Ta2NbGe4Si2 in C222 / PBEsol / unit-cell volume (Z = 2): 276.3 Å³ / volume per atom: 15.35 Å³
Sc2GeSe in P4/mmm / TM / unit-cell volume (Z = 1): 80.94 Å³ / volume per atom: 20.24 Å³
NiP2SnSe6 in C2 / rev-vdW-DF2 / unit-cell volume (20 atoms): 483.6 Å³
MgGeO2 in C2/c / r2SCAN+U / unit-cell volume: 208.5 Å³ / number of formula units Z: 4
TiCu3Ni2 in R3m / r2SCAN / unit-cell volume (hexagonal axes, 18 atoms): 216.0 Å³
C12H11ClN2O3 in P21 / r2SCAN+rVV10 / unit-cell volume (58 atoms): 568.4 Å³
PdAl2 in Fm-3m / PET-MAD-S 1.6 (machine-learned potential) / unit-cell volume: 207.1 Å³ / number of formula units Z: 4
La2Y3Pd2 in P-1 / r2SCAN / unit-cell volume: 199.5 Å³ / number of formula units Z: 1
Rb2NaRhH6 in P-3m1 / HSE06 / unit-cell volume: 181.2 Å³ / number of atoms in the cell: 10
Fe2PdNi in I4/mmm / MACE-MPA-0 (machine-learned potential) / unit-cell volume: 101.7 Å³ / number of formula units Z: 2
Cs2TcBr6 in Fm-3m / MACE-MPA-0 (machine-learned potential) / unit-cell volume: 1351 Å³ / number of atoms in the cell: 36
Al4SbAs2P in P-42m / PET-OMat-S+D3(BJ) (machine-learned potential) / unit-cell volume (8 atoms): 188.6 Å³
Pb7SSe5Te in R3m / r2SCAN / unit-cell volume (hexagonal axes): 1251 Å³ / number of formula units Z: 3 / volume per atom: 29.78 Å³
Ni5PtCu4Ga2 in C2/m / HSE06 (remark: doubtful: it relaxed to a cell whose proportions differ from the given one's by over 8%) / unit-cell volume: 285.2 Å³ / number of formula units Z: 2 / volume per atom: 11.88 Å³
Ag6InSb in I4/mmm / r2SCAN / unit-cell volume: 308.8 Å³ / number of formula units Z: 2 / volume per atom: 19.30 Å³
Pb2AlGaSn2H2 in P3m1 / PBEsol / unit-cell volume: 328.4 Å³ / number of formula units Z: 2